compound	space group	method	result
MgTiCo4B4	P4/mmm	r2SCAN meta-GGA	cell volume 95.00 Å³; number of atoms in the cell 10; volume per atom 9.500 Å³
4H-Si	P63/mmc	GFN1-xTB (tight binding)	cell volume V 176.0 Å³; number of atoms in the cell 8; volume per atom 22.00 Å³